Calculated properties

BaCeN₂ (space group P6₃/mmc, no. 194), for T = 300 K
functional: r2SCAN
median free path (heat carriers): 7.0 nm
median speed (heat carriers): 2.3 km/s
median lifetime (heat carriers): 3.6 ps